Simulation summary

At the GGA-PBE level, delafossite EuCuO₂ shows a volume of the unit cell (hexagonal axes, 12 atoms) of 202.3 Å³.

According to r2SCAN+rVV10, Ca₂PbSnO₆ (P2₁/c) has a volume of the unit cell of 257.8 Å³ and a number of formula units Z of 2.

According to GGA-PBEsol, RuSn2 (I4/mcm) has a volume of the unit cell of 230.7 Å³ and a number of atoms in the cell of 12.

According to HSE, TaNb₂Au₆ (R3̄m) has a volume of the unit cell (hexagonal axes) of 461.2 Å³ and a number of formula units Z of 3.